DFT results

Rh1 Sn2 [Fm-3m] by DFT (LDA) → conventional cell volume (12 atoms) 247.4 Å³